Simulation summary

HSE06 hybrid DFT gives Li4Ba2GeSi (Pmm2) a theoretical Eg of 0.00 eV. DFT (PBEsol) gives Au3POSe3 (Cm) a theoretical Eg of 0.00 eV.